Simulation summary

Compound & Symmetry & System & Method & Remark & Result \\
\hline
BeCd3S4 & I-42m, tetragonal & nickel on the cadmium site, Wyckoff site 2a, x = 0, y = 0, z = 0 & r²SCAN with HSE06 band edges & - & zero-phonon transition energy for hole capture by the q = -1 defect 2.21 eV; relaxation energy for hole capture in charge state -1 0.33 eV; average phonon energy ⟨ħω⟩ for hole trapping at a defect of charge -1 36 meV; lower bound on the Huang–Rhys factor S for hole capture in charge state -1 9.1; ΔE_b (classical, nonradiative hole capture, q = -1) 2.73 eV; emission peak energy for radiative hole capture in charge state -1 1.88 eV \\
silver indium tungstate & P2/c, monoclinic & strontium on the silver site & r²SCAN with HSE06 band edges & further charges may be stable & zero-phonon transition energy for hole capture by the q = 0 defect 2.80 eV; relaxation energy for hole capture in charge state 0 0.70 eV; average phonon energy ⟨ħω⟩ for hole trapping at a defect of charge 0 72 meV; lower bound on the Huang–Rhys factor S for hole capture in charge state 0 9.7; ΔE_b (classical, nonradiative hole capture, q = 0) 1.58 eV; emission peak energy for radiative hole capture in charge state 0 2.10 eV \\
SrAl2S4 & Fddd & S vacancy, site 32h at 0.0 0.25 0.67 & r²SCAN with HSE06 band edges & further charges may be stable & zero-phonon line for electron capture in charge state +2 2.41 eV; E_rel (e⁻ capture at q = +2) 1.52 eV; average phonon energy for electron capture in charge state +2 13 meV; lower bound on the Huang–Rhys factor S for electron capture in charge state +2 113.6; classical CC-diagram barrier to nonradiative electron trapping by a defect of charge +2 0.13 eV; emission maximum assuming radiative electron capture by a center of charge +2 0.90 eV \\
silver hexafluoroantimonate & Ia-3, cubic & native fluorine interstitial & r²SCAN with HSE06 band edges & further charges may be stable; From another starting structure this defect rearranged the whole cell, so a lower form exists, its energies are upper limits, and its levels may be wrong & zero-phonon line for electron capture in charge state 0 1.94 eV; E_rel (e⁻ capture at q = 0) 1.31 eV; average phonon energy for electron capture in charge state 0 46 meV; classical CC-diagram barrier to nonradiative electron trapping by a defect of charge 0 0.08 eV \\
Ga2SiSe & I-42d & N on Si's site & r²SCAN with HSE06 band edges & - & zero-phonon transition energy for hole capture by the q = -1 defect 1.04 eV; relaxation energy for hole capture in charge state -1 0.62 eV; average phonon energy ⟨ħω⟩ for hole trapping at a defect of charge -1 21 meV; lower bound on the Huang–Rhys factor S for hole capture in charge state -1 29.7; ΔE_b (classical, nonradiative hole capture, q = -1) 0.07 eV \\
bismuth triborate & Pca21, orthorhombic & native oxygen interstitial & r²SCAN with HSE06 band edges & - & zero-phonon transition energy for hole capture by the q = -1 defect 3.32 eV; relaxation energy for hole capture in charge state -1 2.63 eV \\
NdOCl & P4/nmm & N on O's site & r²SCAN with HSE06 band edges & - & zero-phonon line for electron capture in charge state 0 3.74 eV \\
MgS2Zn & Pmc21, orthorhombic & lithium on the magnesium site & r²SCAN with HSE06 band edges & - & zero-phonon line for electron capture in charge state 0 3.08 eV; E_rel (e⁻ capture at q = 0) 0.67 eV; average phonon energy for electron capture in charge state 0 29 meV; lower bound on the Huang–Rhys factor S for electron capture in charge state 0 23.4; classical CC-diagram barrier to nonradiative electron trapping by a defect of charge 0 2.17 eV; emission maximum assuming radiative electron capture by a center of charge 0 2.41 eV \\
CdSe5Zn4 & R3m, rhombohedral & chromium on the zinc site, Wyckoff site 3a, x = 0, y = 0, z = 0.8 & r²SCAN with HSE06 band edges & further charges may be stable & zero-phonon line for electron capture in charge state +1 1.37 eV; E_rel (e⁻ capture at q = +1) 0.29 eV; average phonon energy for electron capture in charge state +1 23 meV; lower bound on the Huang–Rhys factor S for electron capture in charge state +1 12.5; classical CC-diagram barrier to nonradiative electron trapping by a defect of charge +1 1.02 eV; emission maximum assuming radiative electron capture by a center of charge +1 1.08 eV \\
I2K2ORb2 & I4/mmm, tetragonal & holmium on the potassium site & r²SCAN+rVV10 with HSE06 band edges & further charges may be stable & zero-phonon transition energy for hole capture by the q = +1 defect 1.48 eV; relaxation energy for hole capture in charge state +1 0.68 eV; average phonon energy ⟨ħω⟩ for hole trapping at a defect of charge +1 26 meV; lower bound on the Huang–Rhys factor S for hole capture in charge state +1 26.2; ΔE_b (classical, nonradiative hole capture, q = +1) 0.24 eV; emission peak energy for radiative hole capture in charge state +1 0.80 eV \\
Cd2HgSeTe2 & Cmc21, orthorhombic & vacancy on the cadmium sublattice & r²SCAN+rVV10 with HSE06 band edges & further charges may be stable & zero-phonon transition energy for hole capture by the q = -1 defect 0.66 eV; relaxation energy for hole capture in charge state -1 0.26 eV; average phonon energy ⟨ħω⟩ for hole trapping at a defect of charge -1 2 meV; lower bound on the Huang–Rhys factor S for hole capture in charge state -1 108.3; ΔE_b (classical, nonradiative hole capture, q = -1) 0.15 eV; emission peak energy for radiative hole capture in charge state -1 0.39 eV \\
CdMg4S5 & I-4m2, tetragonal & lithium on the cadmium site & r²SCAN with HSE06 band edges & - & zero-phonon line for electron capture in charge state 0 2.71 eV; E_rel (e⁻ capture at q = 0) 0.80 eV; average phonon energy for electron capture in charge state 0 30 meV; lower bound on the Huang–Rhys factor S for electron capture in charge state 0 26.7; classical CC-diagram barrier to nonradiative electron trapping by a defect of charge 0 1.15 eV; emission maximum assuming radiative electron capture by a center of charge 0 1.91 eV \\
Y2Se3 & Fddd & Se vacancy, site 16e at 0.37 0.12 0.12 & r²SCAN+rVV10 with HSE06 band edges & further charges may be stable & zero-phonon transition energy for hole capture by the q = +1 defect 1.37 eV; relaxation energy for hole capture in charge state +1 0.70 eV; average phonon energy ⟨ħω⟩ for hole trapping at a defect of charge +1 20 meV; lower bound on the Huang–Rhys factor S for hole capture in charge state +1 34.7; ΔE_b (classical, nonradiative hole capture, q = +1) 0.16 eV; emission peak energy for radiative hole capture in charge state +1 0.66 eV \\
N6Sr5Ti2 & C2/c, monoclinic & vacancy on the titanium sublattice & r²SCAN with HSE06 band edges & further charges may be stable & zero-phonon transition energy for hole capture by the q = -1 defect 1.53 eV; relaxation energy for hole capture in charge state -1 0.66 eV; average phonon energy ⟨ħω⟩ for hole trapping at a defect of charge -1 66 meV; ΔE_b (classical, nonradiative hole capture, q = -1) 0.29 eV; emission peak energy for radiative hole capture in charge state -1 0.87 eV; emission FWHM at room temperature for hole capture in charge state -1 0.53 eV \\
anatase (titanium dioxide) & - & silver interstitial & DD-RSH-CAM & further charges may be stable & zero-phonon transition energy for hole capture by the q = +1 defect 2.44 eV; relaxation energy for hole capture in charge state +1 1.11 eV; average phonon energy ⟨ħω⟩ for hole trapping at a defect of charge +1 67 meV; lower bound on the Huang–Rhys factor S for hole capture in charge state +1 16.5; ΔE_b (classical, nonradiative hole capture, q = +1) 0.40 eV; emission peak energy for radiative hole capture in charge state +1 1.33 eV \\
Hf3O8Zr & P1, triclinic & neodymium on the zirconium site & r²SCAN with HSE06 band edges & - & zero-phonon line for electron capture in charge state 0 4.92 eV; E_rel (e⁻ capture at q = 0) 1.30 eV; average phonon energy for electron capture in charge state 0 68 meV; lower bound on the Huang–Rhys factor S for electron capture in charge state 0 19.2; classical CC-diagram barrier to nonradiative electron trapping by a defect of charge 0 2.50 eV; emission maximum assuming radiative electron capture by a center of charge 0 3.61 eV \\
monoclinic HfO2 & P21/c & Au on Hf's site & hybrid DFT (HSE06) & - & zero-phonon transition energy for hole capture by the q = -2 defect 3.25 eV; relaxation energy for hole capture in charge state -2 1.27 eV; average phonon energy ⟨ħω⟩ for hole trapping at a defect of charge -2 64 meV; lower bound on the Huang–Rhys factor S for hole capture in charge state -2 20.0; ΔE_b (classical, nonradiative hole capture, q = -2) 0.77 eV; emission peak energy for radiative hole capture in charge state -2 1.97 eV \\
CuAu-ordered GaInP2 & P-4m2, tetragonal & phosphorus on the gallium site & hybrid DFT (HSE06) & - & zero-phonon transition energy for hole capture by the q = +1 defect 0.97 eV; relaxation energy for hole capture in charge state +1 0.40 eV; average phonon energy ⟨ħω⟩ for hole trapping at a defect of charge +1 34 meV; lower bound on the Huang–Rhys factor S for hole capture in charge state +1 11.9; ΔE_b (classical, nonradiative hole capture, q = +1) 0.20 eV; emission peak energy for radiative hole capture in charge state +1 0.57 eV \\
CaGa2O4 & P21/c & Ca vacancy, site 4e at -0.0 0.21 0.13 & r²SCAN with HSE06 band edges & - & zero-phonon line for electron capture in charge state -1 2.83 eV; E_rel (e⁻ capture at q = -1) 1.53 eV; average phonon energy for electron capture in charge state -1 51 meV; lower bound on the Huang–Rhys factor S for electron capture in charge state -1 30.1; classical CC-diagram barrier to nonradiative electron trapping by a defect of charge -1 0.28 eV; emission maximum assuming radiative electron capture by a center of charge -1 1.31 eV \\
B2F2O3Sn & P31m, trigonal & antimony on the tin site & r²SCAN+rVV10 with HSE06 band edges & further charges may be stable & zero-phonon transition energy for hole capture by the q = 0 defect 3.51 eV; relaxation energy for hole capture in charge state 0 1.55 eV; average phonon energy ⟨ħω⟩ for hole trapping at a defect of charge 0 61 meV; lower bound on the Huang–Rhys factor S for hole capture in charge state 0 25.3; ΔE_b (classical, nonradiative hole capture, q = 0) 0.62 eV; emission peak energy for radiative hole capture in charge state 0 1.96 eV \\
1T-tin disulfide & - & niobium on the tin site & hybrid DFT (HSE06) & - & zero-phonon transition energy for hole capture by the q = 0 defect 1.28 eV; relaxation energy for hole capture in charge state 0 0.37 eV; average phonon energy ⟨ħω⟩ for hole trapping at a defect of charge 0 26 meV; lower bound on the Huang–Rhys factor S for hole capture in charge state 0 14.2; ΔE_b (classical, nonradiative hole capture, q = 0) 0.57 eV; emission peak energy for radiative hole capture in charge state 0 0.92 eV \\
La3Au3Bi4 & I-43d & Bi vacancy & r²SCAN+rVV10 with HSE06 band edges & - & zero-phonon transition energy for hole capture by the q = 0 defect 0.48 eV; relaxation energy for hole capture in charge state 0 0.05 eV; emission peak energy for radiative hole capture in charge state 0 0.43 eV; emission FWHM at room temperature for hole capture in charge state 0 0.12 eV \\
2H-tungsten disulfide & P63/mmc, hexagonal & sulfur on the tungsten site & r²SCAN+rVV10 with HSE06 band edges & - & zero-phonon transition energy for hole capture by the q = -1 defect 0.88 eV; relaxation energy for hole capture in charge state -1 0.03 eV; emission peak energy for radiative hole capture in charge state -1 0.85 eV; emission FWHM at room temperature for hole capture in charge state -1 0.09 eV \\
AlLa3MgS7 & P63, hexagonal & vanadium on the magnesium site & r²SCAN with HSE06 band edges & further charges may be stable & zero-phonon line for electron capture in charge state +1 2.03 eV; E_rel (e⁻ capture at q = +1) 0.41 eV; average phonon energy for electron capture in charge state +1 32 meV; lower bound on the Huang–Rhys factor S for electron capture in charge state +1 12.7; classical CC-diagram barrier to nonradiative electron trapping by a defect of charge +1 1.61 eV; emission maximum assuming radiative electron capture by a center of charge +1 1.62 eV \\
chalcopyrite AlGaN2 & - & nitrogen on the aluminum site & r²SCAN with HSE06 band edges & - & zero-phonon transition energy for hole capture by the q = 0 defect 2.41 eV; relaxation energy for hole capture in charge state 0 1.36 eV; average phonon energy ⟨ħω⟩ for hole trapping at a defect of charge 0 35 meV; lower bound on the Huang–Rhys factor S for hole capture in charge state 0 39.0; ΔE_b (classical, nonradiative hole capture, q = 0) 0.20 eV; emission peak energy for radiative hole capture in charge state 0 1.05 eV \\
Ba4O9Ta2 & P63/m, hexagonal & chlorine on the oxygen site, 12i site at (0.11, 0.36, 0.61) & r²SCAN with HSE06 band edges & further charges may be stable & zero-phonon transition energy for hole capture by the q = 0 defect 4.31 eV; relaxation energy for hole capture in charge state 0 1.17 eV; average phonon energy ⟨ħω⟩ for hole trapping at a defect of charge 0 53 meV; ΔE_b (classical, nonradiative hole capture, q = 0) 2.12 eV; emission peak energy for radiative hole capture in charge state 0 3.14 eV; emission FWHM at room temperature for hole capture in charge state 0 0.67 eV \\
SrTiO3 & P4mm & N on O's site, site 1b at 0.5 0.5 0.02 & r²SCAN with HSE06 band edges & further charges may be stable; By its imaginary polar vibration the perfect crystal would distort at 0 K, and these numbers are for the undistorted form & zero-phonon line for electron capture in charge state 0 2.04 eV; E_rel (e⁻ capture at q = 0) 1.07 eV; average phonon energy for electron capture in charge state 0 62 meV; lower bound on the Huang–Rhys factor S for electron capture in charge state 0 17.4; classical CC-diagram barrier to nonradiative electron trapping by a defect of charge 0 0.22 eV; emission maximum assuming radiative electron capture by a center of charge 0 0.96 eV \\
strontium hydroxide & Pnma, orthorhombic & yttrium on the strontium site & r²SCAN with HSE06 band edges & - & zero-phonon transition energy for hole capture by the q = 0 defect 5.66 eV; relaxation energy for hole capture in charge state 0 1.57 eV; average phonon energy ⟨ħω⟩ for hole trapping at a defect of charge 0 111 meV; ΔE_b (classical, nonradiative hole capture, q = 0) 2.66 eV; emission peak energy for radiative hole capture in charge state 0 4.09 eV; emission FWHM at room temperature for hole capture in charge state 0 1.00 eV \\
cubic zinc selenide & - & tungsten on the zinc site & hybrid DFT (HSE06) & - & zero-phonon line for electron capture in charge state +2 1.23 eV; E_rel (e⁻ capture at q = +2) 0.36 eV; average phonon energy for electron capture in charge state +2 22 meV; lower bound on the Huang–Rhys factor S for electron capture in charge state +2 16.8; classical CC-diagram barrier to nonradiative electron trapping by a defect of charge +2 0.52 eV; emission maximum assuming radiative electron capture by a center of charge +2 0.87 eV \\
Ba2Nb2O7 & Cmc21, orthorhombic & carbon on the oxygen site, Wyckoff site 4a, x = 0, y = 0.4, z = 0.28 & r²SCAN with HSE06 band edges & further charges may be stable & zero-phonon line for electron capture in charge state +4 2.30 eV; E_rel (e⁻ capture at q = +4) 1.18 eV; average phonon energy for electron capture in charge state +4 108 meV; classical CC-diagram barrier to nonradiative electron trapping by a defect of charge +4 0.26 eV; emission maximum assuming radiative electron capture by a center of charge +4 1.11 eV; emission linewidth at room temperature for electron capture by the +4 charge state 0.85 eV \\
GaS5ScSr2 & Cmc21, orthorhombic & nitrogen on the sulfur site, Wyckoff site 4a, x = 0, y = 0.05, z = 0.64 & r²SCAN with HSE06 band edges & - & zero-phonon line for electron capture in charge state 0 2.02 eV; E_rel (e⁻ capture at q = 0) 0.74 eV; average phonon energy for electron capture in charge state 0 35 meV; lower bound on the Huang–Rhys factor S for electron capture in charge state 0 21.3; classical CC-diagram barrier to nonradiative electron trapping by a defect of charge 0 0.55 eV; emission maximum assuming radiative electron capture by a center of charge 0 1.28 eV \\
GeO6Te2 & P21/c, monoclinic & chlorine on the oxygen site, Wyckoff position 4e at (0.19, 0.09, 0.24) & r²SCAN with HSE06 band edges & - & zero-phonon transition energy for hole capture by the q = 0 defect 3.13 eV; relaxation energy for hole capture in charge state 0 1.34 eV; average phonon energy ⟨ħω⟩ for hole trapping at a defect of charge 0 40 meV; ΔE_b (classical, nonradiative hole capture, q = 0) 0.60 eV; emission peak energy for radiative hole capture in charge state 0 1.79 eV; emission FWHM at room temperature for hole capture in charge state 0 0.67 eV \\